Calculated properties

When InLaSrSeS3 (space group Pnma) is calculated with derived from HSE06, and from the study of doping limits (r2SCAN+rVV10, against HSE06's band edges), the span between the two doping limits is 0.64 eV.